First-principles data

hexagonal KLaSe2 (P63/mmc) by DFT (PBEsol) -> conventional cell volume 251.2 Å³, number of formula units Z 2
Cd4Mn2Se3Te3 (Pm) by DFT (PBE) -> conventional cell volume 377.9 Å³, number of formula units Z 1, volume per atom 31.49 Å³
La2PdIrIn4 (Amm2) by HSE06 hybrid DFT -> conventional cell volume 376.1 Å³, number of atoms in the cell 16
hexagonal Pd3Ni13 (P-6m2) by MEAM (force field) -> conventional cell volume (16 atoms) 188.9 Å³
Ag (Fm-3m) by PET-OMat-S (machine-learned potential) -> conventional cell volume 71.45 Å³, number of atoms in the cell 4
monoclinic BaRa3Pd2O6 (C2) by r2SCAN meta-GGA -> conventional cell volume (24 atoms) 444.9 Å³
tetragonal ZnAl2Se2S2 (P-4) by HSE06 hybrid DFT -> conventional cell volume 316.6 Å³, number of formula units Z 2, volume per atom 22.61 Å³
Pb2Si3C5 (C2) by DFT (PBE) -> conventional cell volume (Z = 2) 264.3 Å³, volume per atom 13.21 Å³